Computed values

Crystal, Symmetry, System, Functional, Result
Sr₂As, R-3m, spin-orbit: if heavy, DFT-r2SCAN, "phonon-limited resistivity along the most conductive direction at 300 K 44.98 μΩ·cm; ratio of the resistivity along the least conductive direction to that along the most conductive 5.58; Ziman resistivity ρ_e-ph at T = 77 K (r²SCAN plus SOC correction, if any) 13.67 μΩ·cm; r2SCAN phonon-limited temperature coefficient of resistivity α at 300 K with any correction for spin-orbit coupling 0.341 % per K; Drude relaxation time at 300 K (r2SCAN, with any spin-orbit correction) 19.0 fs; ω_p (r2SCAN + SOC correction, if any) 2.04 eV"
Tl₃Pd₄Sr₂, Cmce, -, DFT-r2SCAN, phonon-limited resistivity along the most conductive direction at 300 K 37.10 μΩ·cm
Al₆ZnTi, P4/mmm, spin-orbit: if heavy, DFT-r2SCAN, "phonon-limited resistivity along the most conductive direction at 300 K 14.04 μΩ·cm; ratio of the resistivity along the least conductive direction to that along the most conductive 1.56; Ziman resistivity ρ_e-ph at T = 77 K (r²SCAN plus SOC correction, if any) 1.89 μΩ·cm; r2SCAN phonon-limited temperature coefficient of resistivity α at 300 K with any correction for spin-orbit coupling 0.386 % per K; Drude relaxation time at 300 K (r2SCAN, with any spin-orbit correction) 8.6 fs; ω_p (r2SCAN + SOC correction, if any) 5.99 eV"